{"formula": "CaNiGa6", "sg": "P4/mmm", "case": "on the lattice of CaAuGa6", "xc": "MS1", "electronic density of states near the Fermi level (within about 0.2 eV) [states/eV per atom]": 0.370}
{"formula": "Li10PbSi2O10", "sg": "C2/m", "xc": "r²SCAN", "electron m* (∥ b) [m₀]": 0.93, "electron effective mass along the c axis [m₀]": 0.94}
{"formula": "C3H9Br2IO", "sg": "C2/c", "xc": "PBEsol", "remark": "doubtful", "hole conductivity effective mass (directional harmonic mean) [m₀]": 2.394}
{"formula": "Ra2CuSi2O7", "sg": "P-42_1m", "xc": "r2SCAN shifted to the HSE06 gap", "refractive index at 589 nm (E ⊥ c)": 1.74, "RI at 589 nm (along c)": 1.68}